Calculated properties

Te2SO7 [Pmn21], C on O's site, site 2a at 0 0.36 0.78, in the growth that favours it most | r2SCAN+rVV10 with HSE06 band edges (remark: The perfect crystal gains by a distortion that a defect or a carrier set off in another calculation, so it is probably unstable at 0 K, and these numbers are for the undistorted form) | E_f(q = +2, E_F = E_VBM): 0.21 eV | E_f(q = +1, E_F = E_VBM): 2.25 eV | E_f(q = 0, E_F = E_VBM): 4.36 eV | E_f(q = -1, E_F = E_VBM): 6.54 eV | E_f(q = -2, E_F = E_VBM): 8.98 eV
ordered GeSe₀.₇₅S₀.₂₅ [P1̄], As at the Ge position, site 2i at 0.24 0.87 0.38, in the growth that favours it most | r2SCAN+rVV10 with HSE06 band edges | E_f(q = +1, E_F = E_VBM): 0.34 eV | E_f(q = 0, E_F = E_VBM): 1.34 eV | E_f(q = -1, E_F = E_VBM): 2.06 eV
CsOH [Pnma], O vacancy, in the growth that favours it most | r2SCAN with HSE06 band edges (remark: further charges may be stable) | E_f(q = +2, E_F = E_VBM): -5.41 eV | E_f(q = +1, E_F = E_VBM): -2.12 eV | E_f(q = 0, E_F = E_VBM): 0.36 eV
Sr3(BO3)P [P63/mmc], P vacancy, in the growth that favours it most | r2SCAN with HSE06 band edges | E_f(q = +2, E_F = E_VBM): -1.13 eV | E_f(q = +1, E_F = E_VBM): -0.17 eV | E_f(q = 0, E_F = E_VBM): 2.42 eV | E_f(q = -1, E_F = E_VBM): 5.72 eV
ordered Ga₀.₂Al₀.₈P [Imm2], vacant Ga site, in the growth that favours it most | r2SCAN with HSE06 band edges (remark: further charges may be stable) | E_f(q = -3, E_F = E_VBM): 8.06 eV
ZrOS [P213], interstitial H, in the growth that favours it most | r2SCAN with HSE06 band edges | E_f(q = +1, E_F = E_VBM): -0.37 eV | E_f(q = -1, E_F = E_VBM): 5.15 eV
Bi2 S1 Se2 [R3m], S antisite on the Bi site, site 3a at 0 0 0.2, in the growth that favours it most | r2SCAN+rVV10 with HSE06 band edges | E_f(q = +1, E_F = E_VBM): 0.61 eV | E_f(q = 0, E_F = E_VBM): 1.35 eV | E_f(q = -1, E_F = E_VBM): 1.66 eV
W2O3(PO4)2 [Pnma], Cl on O's site, site 4c at 0.49 0.25 0.11, in the growth that favours it most | r2SCAN with HSE06 band edges (remark: further charges may be stable) | E_f(q = +1, E_F = E_VBM): -2.85 eV
BaLa2ZnS5 [I4/mcm], Mg on La's site, in the growth that favours it most | r2SCAN with HSE06 band edges | E_f(q = +3, E_F = E_VBM): 0.93 eV | E_f(q = +1, E_F = E_VBM): 0.83 eV | E_f(q = -1, E_F = E_VBM): 2.02 eV
WO3 [Pbcn], Cl on O's site, site 8d at 0.22 0.49 0.01, in the growth that favours it most | r2SCAN with HSE06 band edges (remark: further charges may be stable) | E_f(q = +1, E_F = E_VBM): -1.72 eV
O8 V2 W1 [Cm], N at the O position, site 2a at 0.9 0 0.11, in the growth that favours it most | r2SCAN with HSE06 band edges | E_f(q = 0, E_F = E_VBM): 4.09 eV | E_f(q = -1, E_F = E_VBM): 5.83 eV
barium borophosphate [P3₂21], Ge at the B position, in the growth that favours it most | r2SCAN with HSE06 band edges (remark: further charges may be stable) | E_f(q = 0, E_F = E_VBM): 2.31 eV | E_f(q = -1, E_F = E_VBM): 5.72 eV
AgCd2InS4 [I-42m], Sn on In's site, in the growth that favours it most | r2SCAN+rVV10 with HSE06 band edges (remark: further charges may be stable) | E_f(q = +1, E_F = E_VBM): -0.62 eV | E_f(q = -1, E_F = E_VBM): 3.07 eV
gallium fluoride [R3̄c], Al at the Ga position, in the growth that favours it most | r2SCAN with HSE06 band edges | E_f(q = 0, E_F = E_VBM): -0.07 eV
Cl6 Cs2 Li1 Sc1 [R3̄m], Li interstitial, in the growth that favours it most | r2SCAN+rVV10 with HSE06 band edges (remark: further charges may be stable) | E_f(q = +1, E_F = E_VBM): -3.64 eV | E_f(q = 0, E_F = E_VBM): 0.39 eV
SrMg3TiN4 [I41/a], interstitial H, in the growth that favours it most | r2SCAN with HSE06 band edges | E_f(q = +1, E_F = E_VBM): -0.81 eV | E_f(q = -1, E_F = E_VBM): 3.75 eV
Au1 Cl1 O3 Se1 [P1̄], C at the O position, site 2i at 0.09 0.0 0.68, in equilibrium with the phases into which the crystal would decompose | r2SCAN+rVV10 with HSE06 band edges | E_f(q = +2, E_F = E_VBM): 3.50 eV | E_f(q = +1, E_F = E_VBM): 4.11 eV
orthorhombic beryllium silicon nitride, Fe at the Be position, in the growth that favours it most | r2SCAN with HSE06 band edges | E_f(q = +2, E_F = E_VBM): -0.95 eV | E_f(q = +1, E_F = E_VBM): -0.68 eV | E_f(q = 0, E_F = E_VBM): 2.03 eV | E_f(q = -1, E_F = E_VBM): 6.84 eV | E_f(q = -2, E_F = E_VBM): 12.79 eV
Cd2 Hg1 Se1 Te2 [Cmc2₁], vacant Te site, in the growth that favours it most | r2SCAN+rVV10 with HSE06 band edges (remark: further charges may be stable) | E_f(q = +2, E_F = E_VBM): 0.68 eV | E_f(q = 0, E_F = E_VBM): 1.56 eV
Hg1 Te3 Zn2 [Cc], Te interstitial, in the growth that favours it most | r2SCAN+rVV10 with HSE06 band edges | E_f(q = +2, E_F = E_VBM): 2.04 eV | E_f(q = +1, E_F = E_VBM): 2.15 eV | E_f(q = 0, E_F = E_VBM): 2.43 eV | E_f(q = -1, E_F = E_VBM): 4.25 eV | E_f(q = -2, E_F = E_VBM): 5.78 eV
stannite copper zinc silicon sulfide, H interstitial defect, in the growth that favours it most | r2SCAN with HSE06 band edges | E_f(q = +1, E_F = E_VBM): 0.99 eV | E_f(q = 0, E_F = E_VBM): 2.52 eV | E_f(q = -1, E_F = E_VBM): 3.34 eV
ilmenite-type CuVO₃ [R3̄], Cu interstitial, in the growth that favours it most | r2SCAN with HSE06 band edges | E_f(q = +1, E_F = E_VBM): 1.38 eV | E_f(q = 0, E_F = E_VBM): 2.43 eV
Ag3Sn2Si3P6 [I-43m], P vacancy, in the growth that favours it most | r2SCAN with HSE06 band edges | E_f(q = 0, E_F = E_VBM): 1.76 eV | E_f(q = -1, E_F = E_VBM): 1.79 eV | E_f(q = -2, E_F = E_VBM): 1.88 eV | E_f(q = -3, E_F = E_VBM): 2.06 eV
HgZnSe2 [Pna21], Zn on Hg's site, in the growth that favours it most | r2SCAN+rVV10 with HSE06 band edges | E_f(q = 0, E_F = E_VBM): 0.04 eV
L-SbOF [Pnma], interstitial H, in the growth that favours it most | r2SCAN+rVV10 with HSE06 band edges | E_f(q = +1, E_F = E_VBM): -0.88 eV | E_f(q = -1, E_F = E_VBM): 4.03 eV
Mg1 O6 Sr2 Te1 [C2/m], Al at the Mg position, in the growth that favours it most | r2SCAN with HSE06 band edges | E_f(q = +1, E_F = E_VBM): -2.10 eV | E_f(q = -1, E_F = E_VBM): 6.18 eV
In1 La1 O4 Sr1 [Pca2₁], N at the O position, site 4a at 0.03 0.95 0.69, in the growth that favours it most | r2SCAN with HSE06 band edges (remark: further charges may be stable) | E_f(q = +3, E_F = E_VBM): 0.08 eV | E_f(q = +1, E_F = E_VBM): 2.02 eV | E_f(q = 0, E_F = E_VBM): 2.91 eV | E_f(q = -1, E_F = E_VBM): 4.71 eV
Hg2 Te3 Zn1 [Cc], Zn antisite on the Hg site, site 4a at 0.0 0.26 0.5, in the growth that favours it most | r2SCAN+rVV10 with HSE06 band edges | E_f(q = 0, E_F = E_VBM): 0.07 eV
Au2 Ba1 S4 Sn1 [C222₁], Al at the Sn position, in the growth that favours it most | r2SCAN+rVV10 with HSE06 band edges | E_f(q = 0, E_F = E_VBM): 0.75 eV | E_f(q = -1, E_F = E_VBM): 0.80 eV
gallium nitride, Cr at the Ga position, in the growth that favours it most | r2SCAN with HSE06 band edges | E_f(q = +3, E_F = E_VBM): -0.97 eV | E_f(q = +2, E_F = E_VBM): -0.94 eV | E_f(q = +1, E_F = E_VBM): -0.65 eV | E_f(q = 0, E_F = E_VBM): 1.72 eV | E_f(q = -1, E_F = E_VBM): 5.00 eV
Mg1 N2 Zr1 [I4₁/amd], Al at the Mg position, in the growth that favours it most | r2SCAN with HSE06 band edges | E_f(q = +1, E_F = E_VBM): -0.56 eV | E_f(q = 0, E_F = E_VBM): 1.03 eV
zinc thiogallate [P4̄2m], Li at the Zn position, in the growth that favours it most | r2SCAN with HSE06 band edges (remark: further charges may be stable) | E_f(q = 0, E_F = E_VBM): 1.11 eV | E_f(q = -1, E_F = E_VBM): 1.89 eV